Compound; Space group; Method; Volume of the unit cell [Å³]; Number of formula units Z
SbBr3; C2/m, #12; PBE+D3(BJ); 544.4; 4